Computed values

Compound & Symmetry & System & Functional & Remark & Result \\
\hline
rhombohedral AgNO$_{3}$ & R3m & n-type carriers & r²SCAN with spin–orbit coupling & - & Seebeck coefficient at 900 K and a carrier concentration of 1e+18 cm⁻³ -667 uV/K; Seebeck coefficient at 900 K and a carrier concentration of 1e+19 cm⁻³ -469 uV/K; Seebeck coefficient at 900 K and a carrier concentration of 1e+20 cm⁻³ -276 uV/K; Seebeck coefficient at 900 K and a carrier concentration of 1e+21 cm⁻³ -113 uV/K \\
orthorhombic Bi$_{2}$O$_{5}$Sr$_{2}$ & Pnma & n-type carriers & HSE06 with spin–orbit coupling & - & Seebeck coefficient at 900 K and a carrier concentration of 1e+18 cm⁻³ -717 uV/K; Seebeck coefficient at 900 K and a carrier concentration of 1e+19 cm⁻³ -518 uV/K; Seebeck coefficient at 900 K and a carrier concentration of 1e+20 cm⁻³ -321 uV/K; Seebeck coefficient at 900 K and a carrier concentration of 1e+21 cm⁻³ -131 uV/K \\
monoclinic Li$_{2}$O$_{3}$Pb & C2/c & n-type carriers & HSE06 with spin–orbit coupling & - & Seebeck coefficient at 900 K and a carrier concentration of 1e+18 cm⁻³ -522 uV/K; Seebeck coefficient at 900 K and a carrier concentration of 1e+19 cm⁻³ -326 uV/K; Seebeck coefficient at 900 K and a carrier concentration of 1e+20 cm⁻³ -147 uV/K \\
monoclinic NO$_{6}$Ta$_{3}$ & Cm & n-type carriers & HSE06 with spin–orbit coupling & - & Seebeck coefficient at 900 K and a carrier concentration of 1e+18 cm⁻³ -626 uV/K; Seebeck coefficient at 900 K and a carrier concentration of 1e+19 cm⁻³ -428 uV/K; Seebeck coefficient at 900 K and a carrier concentration of 1e+20 cm⁻³ -232 uV/K; Seebeck coefficient at 900 K and a carrier concentration of 1e+21 cm⁻³ -54 uV/K \\
Cd3Te2Se & Cc & holes & r²SCAN with spin–orbit coupling & The undoped crystal's own electrons and holes change the coefficient by 10 μV/K or more up to 10¹⁸ per cm³ at 900 K, and the second set's often at heavier doping and lower temperature too. Those values hang on the gap, and on giving electrons and holes the same relaxation time. r2SCAN usually makes a gap too narrow. HSE06 gives these bands a gap of 1.23 eV & Seebeck coefficient at 900 K and a carrier concentration of 1e+18 cm⁻³ 592 uV/K; Seebeck coefficient at 900 K and a carrier concentration of 1e+19 cm⁻³ 445 uV/K; Seebeck coefficient at 900 K and a carrier concentration of 1e+20 cm⁻³ 254 uV/K; Seebeck coefficient at 900 K and a carrier concentration of 1e+21 cm⁻³ 96 uV/K \\
triclinic BaCu$_{2}$P$_{2}$S$_{6}$ & P-1 & n-type carriers & r²SCAN with spin–orbit coupling & - & Seebeck coefficient at 900 K and a carrier concentration of 1e+18 cm⁻³ -710 uV/K; Seebeck coefficient at 900 K and a carrier concentration of 1e+19 cm⁻³ -512 uV/K; Seebeck coefficient at 900 K and a carrier concentration of 1e+20 cm⁻³ -315 uV/K; Seebeck coefficient at 900 K and a carrier concentration of 1e+21 cm⁻³ -126 uV/K \\
ScAlO3 perovskite & Pnma & holes & r²SCAN with spin–orbit coupling & - & Seebeck coefficient at 900 K and a carrier concentration of 1e+18 cm⁻³ 761 uV/K; Seebeck coefficient at 900 K and a carrier concentration of 1e+19 cm⁻³ 563 uV/K; Seebeck coefficient at 900 K and a carrier concentration of 1e+20 cm⁻³ 367 uV/K; Seebeck coefficient at 900 K and a carrier concentration of 1e+21 cm⁻³ 188 uV/K \\
trigonal AlO$_{8}$RbS$_{2}$ & P-3m1 & valence-band holes & r²SCAN with spin–orbit coupling & - & Seebeck coefficient at 900 K and a carrier concentration of 1e+18 cm⁻³ 863 uV/K; Seebeck coefficient at 900 K and a carrier concentration of 1e+19 cm⁻³ 665 uV/K; Seebeck coefficient at 900 K and a carrier concentration of 1e+20 cm⁻³ 466 uV/K; Seebeck coefficient at 900 K and a carrier concentration of 1e+21 cm⁻³ 266 uV/K \\
orthorhombic F$_{3}$GaH$_{3}$N & Aem2 & n-type carriers & r²SCAN with spin–orbit coupling & - & Seebeck coefficient at 900 K and a carrier concentration of 1e+18 cm⁻³ -556 uV/K; Seebeck coefficient at 900 K and a carrier concentration of 1e+19 cm⁻³ -359 uV/K; Seebeck coefficient at 900 K and a carrier concentration of 1e+20 cm⁻³ -173 uV/K \\
β-NaFeO2-type InLiS$_{2}$ & - & n-type carriers & r²SCAN with spin–orbit coupling & - & Seebeck coefficient at 900 K and a carrier concentration of 1e+18 cm⁻³ -504 uV/K; Seebeck coefficient at 900 K and a carrier concentration of 1e+19 cm⁻³ -308 uV/K; Seebeck coefficient at 900 K and a carrier concentration of 1e+20 cm⁻³ -135 uV/K \\
orthorhombic GeLi$_{2}$O$_{4}$Zn & Pmn2$_{1}$ & valence-band holes & r²SCAN with spin–orbit coupling & - & Seebeck coefficient at 900 K and a carrier concentration of 1e+18 cm⁻³ 897 uV/K; Seebeck coefficient at 900 K and a carrier concentration of 1e+19 cm⁻³ 698 uV/K; Seebeck coefficient at 900 K and a carrier concentration of 1e+20 cm⁻³ 500 uV/K; Seebeck coefficient at 900 K and a carrier concentration of 1e+21 cm⁻³ 303 uV/K \\
monoclinic C$_{18}$H$_{12}$N$_{6}$O$_{4}$Zn & C2 & valence-band holes & r²SCAN with spin–orbit coupling & The holes are so heavy that they may hop rather than move in bands, which the calculation assumes & Seebeck coefficient at 900 K and a carrier concentration of 1e+18 cm⁻³ 832 uV/K; Seebeck coefficient at 900 K and a carrier concentration of 1e+19 cm⁻³ 634 uV/K; Seebeck coefficient at 900 K and a carrier concentration of 1e+20 cm⁻³ 436 uV/K; Seebeck coefficient at 900 K and a carrier concentration of 1e+21 cm⁻³ 241 uV/K \\
tetradymite-type Sb$_{2}$SeTe$_{2}$ & R-3m & n-type carriers & r²SCAN with spin–orbit coupling & The undoped crystal's own electrons and holes change the coefficient by 10 μV/K or more up to 10¹⁸ per cm³ at 300 K, up to 10¹⁹ at 600 K and up to 10¹⁹ at 900 K, and the second set's often at heavier doping and lower temperature too. Those values, of which some even have their sign reversed, hang on the gap, and on giving electrons and holes the same relaxation time. r2SCAN usually makes a gap too narrow. HSE06 gives these bands a gap of 0.03 eV & Seebeck coefficient at 900 K and a carrier concentration of 1e+19 cm⁻³ -103 uV/K; Seebeck coefficient at 900 K and a carrier concentration of 1e+20 cm⁻³ -170 uV/K \\
orthorhombic O$_{5}$Sn$_{2}$Zn & Cmcm & n-type carriers & HSE06 with spin–orbit coupling & - & Seebeck coefficient at 900 K and a carrier concentration of 1e+18 cm⁻³ -466 uV/K; Seebeck coefficient at 900 K and a carrier concentration of 1e+19 cm⁻³ -271 uV/K; Seebeck coefficient at 900 K and a carrier concentration of 1e+20 cm⁻³ -106 uV/K \\
zircon-type AsO$_{4}$Sc & I4$_{1}$/amd & valence-band holes & HSE06 with spin–orbit coupling & - & Seebeck coefficient at 900 K and a carrier concentration of 1e+18 cm⁻³ 860 uV/K; Seebeck coefficient at 900 K and a carrier concentration of 1e+19 cm⁻³ 661 uV/K; Seebeck coefficient at 900 K and a carrier concentration of 1e+20 cm⁻³ 463 uV/K; Seebeck coefficient at 900 K and a carrier concentration of 1e+21 cm⁻³ 269 uV/K \\
Ag3TaS4 & P-43m & electrons & r²SCAN with spin–orbit coupling & - & Seebeck coefficient at 900 K and a carrier concentration of 1e+18 cm⁻³ -722 uV/K; Seebeck coefficient at 900 K and a carrier concentration of 1e+19 cm⁻³ -524 uV/K; Seebeck coefficient at 900 K and a carrier concentration of 1e+20 cm⁻³ -329 uV/K; Seebeck coefficient at 900 K and a carrier concentration of 1e+21 cm⁻³ -142 uV/K \\
AgCd2InSe4 & I-42m & electrons & HSE06 with spin–orbit coupling & - & Seebeck coefficient at 900 K and a carrier concentration of 1e+18 cm⁻³ -360 uV/K; Seebeck coefficient at 900 K and a carrier concentration of 1e+19 cm⁻³ -178 uV/K; Seebeck coefficient at 900 K and a carrier concentration of 1e+20 cm⁻³ -62 uV/K \\
triclinic Na$_{2}$Mg(SeO$_{4}$)$_{2}$·2H$_{2}$O & P-1 & n-type carriers & r²SCAN with spin–orbit coupling & - & Seebeck coefficient at 900 K and a carrier concentration of 1e+18 cm⁻³ -561 uV/K; Seebeck coefficient at 900 K and a carrier concentration of 1e+19 cm⁻³ -364 uV/K; Seebeck coefficient at 900 K and a carrier concentration of 1e+20 cm⁻³ -178 uV/K \\
Ca4Hf4O11 & Pm & holes & HSE06 with spin–orbit coupling & - & Seebeck coefficient at 900 K and a carrier concentration of 1e+18 cm⁻³ 609 uV/K; Seebeck coefficient at 900 K and a carrier concentration of 1e+19 cm⁻³ 412 uV/K; Seebeck coefficient at 900 K and a carrier concentration of 1e+20 cm⁻³ 225 uV/K; Seebeck coefficient at 900 K and a carrier concentration of 1e+21 cm⁻³ 89 uV/K \\
monoclinic LaS$_{6}$Sc$_{3}$ & P2$_{1}$/m & n-type carriers & r²SCAN with spin–orbit coupling & The undoped crystal's own electrons and holes change the coefficient by 10 μV/K or more up to 10¹⁸ per cm³ at 900 K, and the second set's often at heavier doping and lower temperature too. Those values hang on the gap, and on giving electrons and holes the same relaxation time. r2SCAN usually makes a gap too narrow. HSE06 gives these bands a gap of 1.45 eV & Seebeck coefficient at 900 K and a carrier concentration of 1e+18 cm⁻³ -534 uV/K; Seebeck coefficient at 900 K and a carrier concentration of 1e+19 cm⁻³ -409 uV/K; Seebeck coefficient at 900 K and a carrier concentration of 1e+20 cm⁻³ -216 uV/K; Seebeck coefficient at 900 K and a carrier concentration of 1e+21 cm⁻³ -60 uV/K \\
BaGa2Te4 & Cccm & holes & HSE06 with spin–orbit coupling & - & Seebeck coefficient at 900 K and a carrier concentration of 1e+18 cm⁻³ 602 uV/K; Seebeck coefficient at 900 K and a carrier concentration of 1e+19 cm⁻³ 460 uV/K; Seebeck coefficient at 900 K and a carrier concentration of 1e+20 cm⁻³ 269 uV/K; Seebeck coefficient at 900 K and a carrier concentration of 1e+21 cm⁻³ 103 uV/K \\
monoclinic O$_{3}$PdSe & P2$_{1}$/m & n-type carriers & r²SCAN with spin–orbit coupling & The undoped crystal's own electrons and holes change the coefficient by 10 μV/K or more up to 10¹⁸ per cm³ at 900 K, and the second set's often at heavier doping and lower temperature too. Those values hang on the gap, and on giving electrons and holes the same relaxation time. r2SCAN usually makes a gap too narrow. HSE06 gives these bands a gap of 2.80 eV & Seebeck coefficient at 900 K and a carrier concentration of 1e+18 cm⁻³ -757 uV/K; Seebeck coefficient at 900 K and a carrier concentration of 1e+19 cm⁻³ -606 uV/K; Seebeck coefficient at 900 K and a carrier concentration of 1e+20 cm⁻³ -409 uV/K; Seebeck coefficient at 900 K and a carrier concentration of 1e+21 cm⁻³ -215 uV/K \\
monoclinic La$_{5}$NO$_{2}$S$_{4}$ & C2/m & n-type carriers & r²SCAN with spin–orbit coupling & - & Seebeck coefficient at 900 K and a carrier concentration of 1e+18 cm⁻³ -684 uV/K; Seebeck coefficient at 900 K and a carrier concentration of 1e+19 cm⁻³ -486 uV/K; Seebeck coefficient at 900 K and a carrier concentration of 1e+20 cm⁻³ -290 uV/K; Seebeck coefficient at 900 K and a carrier concentration of 1e+21 cm⁻³ -106 uV/K \\
tetragonal Ba$_{3}$Ga$_{2}$O$_{6}$ & I4/mmm & n-type carriers & r²SCAN with spin–orbit coupling & - & Seebeck coefficient at 900 K and a carrier concentration of 1e+18 cm⁻³ -546 uV/K; Seebeck coefficient at 900 K and a carrier concentration of 1e+19 cm⁻³ -349 uV/K; Seebeck coefficient at 900 K and a carrier concentration of 1e+20 cm⁻³ -164 uV/K \\